Computed values

monoclinic double perovskite strontium cobalt tungstate (Sr2CoWO6)
functional: r²SCAN+U
Cv(50 K): 40 J/(mol K)
Cv(100 K): 98 J/(mol K)
Cv(200 K): 166 J/(mol K)
Cv(298 K): 200 J/(mol K)
Cv(600 K): 234 J/(mol K)
Cv(1000 K): 244 J/(mol K)

iron-cobalt-tungsten-boron metallic glass (63 at.% Fe, 13 at.% Co, 10 at.% W and 14 at.% B)
functional: r²SCAN
remark: a learned potential made the glass
phonon contribution to the entropy at 300 K: 3.32 k_B per atom
zero-point energy: 43.3 meV per atom

ZrPd3Ge2 in Pmc21
functional: r²SCAN
E_hull: 97 meV per atom
cohesive energy: 4.93 eV/atom
total density of states (TDOS) at EF: 0.56 per eV per atom
unenhanced Sommerfeld coefficient γ: 7.92 mJ/(mol K²)
density: 9.34 g/cc

hexagonal C1 Rh1 V2 (11-20) in P63/mmc, No. 194, 4.2 Å film
functional: PBEsol+DMFT
electronic specific heat coefficient Cel/T: 11.524 mJ/(mol K²)

orthorhombic C1 Cr1 N2 V2 in Fmmm, No. 69, -1% biaxial strain in the (001) plane
functional: PBEsol+DMFT
electronic specific heat coefficient Cel/T: 19.386 mJ/(mol K²)

monoclinic Cu1 I6 Ir1 in C2/m, No. 12
functional: PBEsol+DMFT
electronic specific heat coefficient Cel/T: 17.872 mJ/(mol K²)

Mn3RhIr12 in P4/mmm
functional: r²SCAN
E_hull: 24 meV per atom
cohesive energy: 6.46 eV/atom
total density of states (TDOS) at EF: 0.85 per eV per atom
unenhanced Sommerfeld coefficient γ: 32.0 mJ/(mol K²)
density: 19.13 g/cc
formation energy with SOC: -0.181 eV/atom

monoclinic Hf2 Se4 Te2 V1 in C2/m, No. 12, at 6 GPa
functional: PBEsol+DMFT
electronic specific heat coefficient Cel/T: 45.414 mJ/(mol K²)

monoclinic Ag3 Ca1 In2 in C2/m, No. 12
functional: r²SCAN
E_hull: 34 meV per atom
cohesive energy: 2.84 eV/atom
total density of states (TDOS) at EF: 0.35 per eV per atom
unenhanced Sommerfeld coefficient γ: 4.92 mJ/(mol K²)
density: 7.47 g/cc

triclinic F6 K3 Zn1 in P-1, No. 2
functional: r²SCAN
E_hull: 11 meV per atom
cohesive energy: 3.55 eV/atom
total density of states (TDOS) at EF: 0.37 per eV per atom
unenhanced Sommerfeld coefficient γ: 8.6 mJ/(mol K²)
density: 3.04 g/cc

tetragonal indium vanadate (InVO4) in I41/a, No. 88
functional: r²SCAN, harmonic
high-to-low edge ratio of the lowest-lying vibrational band gap at the r2SCAN level (1 if no gap opens): 1.3
ZPVE (r²SCAN): 70.8 meV per atom
vib. entropy (298 K, r2SCAN): 115.2 J/(mol K)

Ti3Te in Pm-3m
functional: PBEsol+DMFT
electronic specific heat coefficient Cel/T: 17.660 mJ/(mol K²)